Computed values

CrSr3N4 (Pmn21) | r2SCAN shifted to the HSE06 gap | refractive index at 589 nm (along a): 2.59 | refractive index at 589 nm (along b): 2.63 | refractive index at 589 nm (along c): 2.51
CoLiAsO4 (P21/m) | r2SCAN+U shifted to the HSE06 gap | refractive index at 589 nm (at 55° from a): 1.85 | refractive index at 589 nm (along b): 1.86 | refractive index at 589 nm (at 32° from c): 1.90